Calculated properties

compound & space group & method & remark & result \\
\hline
ordered Cd$_{0.2}$Zn$_{0.8}$Se$_{0.8}$S$_{0.2}$ & Imm2 & DFT (r2SCAN) & - & lattice contribution to the thermal conductivity along a at 300 K (Boltzmann transport, r2SCAN functional) 11.04 W m⁻¹ K⁻¹; component of the lattice thermal conductivity tensor along b at 300 K (DFT-r2SCAN, BTE) 8.23 W m⁻¹ K⁻¹; κ$_{ph}$ ∥ c (300 K, BTE, r2SCAN) 9.35 W m⁻¹ K⁻¹; phonon mean-free-path at a normalised accumulated thermal conductivity of 0.5 at 300 K (Peierls–Boltzmann equation, r²SCAN) 197.1 nm; isotropic average of the lattice thermal conductivity tensor at 300 K without isotopic disorder (phonon Boltzmann equation, r2SCAN meta-GGA) 9.84 W m⁻¹ K⁻¹; τ$_{4ph}$⁻¹/τ$_{tot}$⁻¹ for heat-carrying modes (r2SCAN-BTE, T = 300 K) 16.5 % \\
pyrochlore lutetium pyrogermanate & - & DFT (r2SCAN) & - & lattice contribution to the thermal conductivity along a at 300 K (Boltzmann transport, r2SCAN functional) 4.51 W m⁻¹ K⁻¹; component of the lattice thermal conductivity tensor along b at 300 K (DFT-r2SCAN, BTE) 4.51 W m⁻¹ K⁻¹; κ$_{ph}$ ∥ c (300 K, BTE, r2SCAN) 4.51 W m⁻¹ K⁻¹; phonon mean-free-path at a normalised accumulated thermal conductivity of 0.5 at 300 K (Peierls–Boltzmann equation, r²SCAN) 35.4 nm; isotropic average of the lattice thermal conductivity tensor at 300 K without isotopic disorder (phonon Boltzmann equation, r2SCAN meta-GGA) 4.55 W m⁻¹ K⁻¹; τ$_{4ph}$⁻¹/τ$_{tot}$⁻¹ for heat-carrying modes (r2SCAN-BTE, T = 300 K) 12.0 % \\
ordered Cd$_{0.5}$Zn$_{0.5}$Sb$_{1.5}$As$_{0.5}$ & P4$_{1}$ & DFT (r2SCAN) & - & lattice contribution to the thermal conductivity along a at 300 K (Boltzmann transport, r2SCAN functional) 4.24 W m⁻¹ K⁻¹; component of the lattice thermal conductivity tensor along b at 300 K (DFT-r2SCAN, BTE) 4.24 W m⁻¹ K⁻¹; κ$_{ph}$ ∥ c (300 K, BTE, r2SCAN) 3.30 W m⁻¹ K⁻¹; phonon mean-free-path at a normalised accumulated thermal conductivity of 0.5 at 300 K (Peierls–Boltzmann equation, r²SCAN) 213.8 nm; isotropic average of the lattice thermal conductivity tensor at 300 K without isotopic disorder (phonon Boltzmann equation, r2SCAN meta-GGA) 3.97 W m⁻¹ K⁻¹; τ$_{4ph}$⁻¹/τ$_{tot}$⁻¹ for heat-carrying modes (r2SCAN-BTE, T = 300 K) 9.9 % \\
BiMoO4 & Cmcm & DFT (r2SCAN) & without scattering by electrons; metallic, and in good metals electrons carry most of the heat; the lattice part leaves out scattering by electrons, so may be too high & lattice contribution to the thermal conductivity along a at 300 K (Boltzmann transport, r2SCAN functional) 6.98 W m⁻¹ K⁻¹; component of the lattice thermal conductivity tensor along b at 300 K (DFT-r2SCAN, BTE) 2.15 W m⁻¹ K⁻¹; κ$_{ph}$ ∥ c (300 K, BTE, r2SCAN) 3.20 W m⁻¹ K⁻¹; isotropic average of the lattice thermal conductivity tensor at 300 K without isotopic disorder (phonon Boltzmann equation, r2SCAN meta-GGA) 4.13 W m⁻¹ K⁻¹; κ$_{L}$ along the highest-κ direction at 300 K (r2SCAN, BTE) 6.98 W m⁻¹ K⁻¹ \\
Ca$_{3}$Al$_{2}$As$_{4}$ & C2/c & DFT (r2SCAN) & - & lattice contribution to the thermal conductivity along a at 300 K (Boltzmann transport, r2SCAN functional) 2.14 W m⁻¹ K⁻¹; component of the lattice thermal conductivity tensor along b at 300 K (DFT-r2SCAN, BTE) 2.34 W m⁻¹ K⁻¹; κ$_{ph}$ ∥ c (300 K, BTE, r2SCAN) 1.84 W m⁻¹ K⁻¹; phonon mean-free-path at a normalised accumulated thermal conductivity of 0.5 at 300 K (Peierls–Boltzmann equation, r²SCAN) 21.2 nm; isotropic average of the lattice thermal conductivity tensor at 300 K without isotopic disorder (phonon Boltzmann equation, r2SCAN meta-GGA) 2.11 W m⁻¹ K⁻¹; τ$_{4ph}$⁻¹/τ$_{tot}$⁻¹ for heat-carrying modes (r2SCAN-BTE, T = 300 K) 18.6 % \\
Cu$_{2}$InBSe$_{4}$ & I$\bar{4}$ & DFT (r2SCAN) & - & lattice contribution to the thermal conductivity along a at 300 K (Boltzmann transport, r2SCAN functional) 3.34 W m⁻¹ K⁻¹; component of the lattice thermal conductivity tensor along b at 300 K (DFT-r2SCAN, BTE) 3.34 W m⁻¹ K⁻¹; κ$_{ph}$ ∥ c (300 K, BTE, r2SCAN) 3.23 W m⁻¹ K⁻¹; phonon mean-free-path at a normalised accumulated thermal conductivity of 0.5 at 300 K (Peierls–Boltzmann equation, r²SCAN) 70.4 nm; isotropic average of the lattice thermal conductivity tensor at 300 K without isotopic disorder (phonon Boltzmann equation, r2SCAN meta-GGA) 3.37 W m⁻¹ K⁻¹; τ$_{4ph}$⁻¹/τ$_{tot}$⁻¹ for heat-carrying modes (r2SCAN-BTE, T = 300 K) 11.2 % \\
MgHfO$_{3}$ (magnesium hafnate) & R3c & DFT (r2SCAN) & - & lattice contribution to the thermal conductivity along a at 300 K (Boltzmann transport, r2SCAN functional) 11.34 W m⁻¹ K⁻¹; component of the lattice thermal conductivity tensor along b at 300 K (DFT-r2SCAN, BTE) 11.34 W m⁻¹ K⁻¹; κ$_{ph}$ ∥ c (300 K, BTE, r2SCAN) 13.55 W m⁻¹ K⁻¹; phonon mean-free-path at a normalised accumulated thermal conductivity of 0.5 at 300 K (Peierls–Boltzmann equation, r²SCAN) 71.6 nm; isotropic average of the lattice thermal conductivity tensor at 300 K without isotopic disorder (phonon Boltzmann equation, r2SCAN meta-GGA) 12.17 W m⁻¹ K⁻¹; τ$_{4ph}$⁻¹/τ$_{tot}$⁻¹ for heat-carrying modes (r2SCAN-BTE, T = 300 K) 3.9 % \\
Cu$_{2}$MgGeTe$_{4}$ & I$\bar{4}$2m & DFT (r2SCAN) & - & lattice contribution to the thermal conductivity along a at 300 K (Boltzmann transport, r2SCAN functional) 6.81 W m⁻¹ K⁻¹; component of the lattice thermal conductivity tensor along b at 300 K (DFT-r2SCAN, BTE) 6.81 W m⁻¹ K⁻¹; κ$_{ph}$ ∥ c (300 K, BTE, r2SCAN) 5.51 W m⁻¹ K⁻¹; phonon mean-free-path at a normalised accumulated thermal conductivity of 0.5 at 300 K (Peierls–Boltzmann equation, r²SCAN) 109.6 nm; isotropic average of the lattice thermal conductivity tensor at 300 K without isotopic disorder (phonon Boltzmann equation, r2SCAN meta-GGA) 6.51 W m⁻¹ K⁻¹; τ$_{4ph}$⁻¹/τ$_{tot}$⁻¹ for heat-carrying modes (r2SCAN-BTE, T = 300 K) 17.3 % \\
Rb3AlO3 & C2/m & DFT (r2SCAN) & - & lattice contribution to the thermal conductivity along a at 300 K (Boltzmann transport, r2SCAN functional) 1.20 W m⁻¹ K⁻¹; component of the lattice thermal conductivity tensor along b at 300 K (DFT-r2SCAN, BTE) 0.82 W m⁻¹ K⁻¹; κ$_{ph}$ ∥ c (300 K, BTE, r2SCAN) 0.98 W m⁻¹ K⁻¹; phonon mean-free-path at a normalised accumulated thermal conductivity of 0.5 at 300 K (Peierls–Boltzmann equation, r²SCAN) 4.6 nm; isotropic average of the lattice thermal conductivity tensor at 300 K without isotopic disorder (phonon Boltzmann equation, r2SCAN meta-GGA) 1.04 W m⁻¹ K⁻¹; τ$_{4ph}$⁻¹/τ$_{tot}$⁻¹ for heat-carrying modes (r2SCAN-BTE, T = 300 K) 18.3 % \\
Ba$_{8}$In$_{8}$O$_{19}$ & Cm & DFT (r2SCAN) & - & lattice contribution to the thermal conductivity along a at 300 K (Boltzmann transport, r2SCAN functional) 1.96 W m⁻¹ K⁻¹; component of the lattice thermal conductivity tensor along b at 300 K (DFT-r2SCAN, BTE) 1.69 W m⁻¹ K⁻¹; κ$_{ph}$ ∥ c (300 K, BTE, r2SCAN) 2.05 W m⁻¹ K⁻¹; phonon mean-free-path at a normalised accumulated thermal conductivity of 0.5 at 300 K (Peierls–Boltzmann equation, r²SCAN) 37.5 nm; isotropic average of the lattice thermal conductivity tensor at 300 K without isotopic disorder (phonon Boltzmann equation, r2SCAN meta-GGA) 1.90 W m⁻¹ K⁻¹; τ$_{4ph}$⁻¹/τ$_{tot}$⁻¹ for heat-carrying modes (r2SCAN-BTE, T = 300 K) 9.2 % \\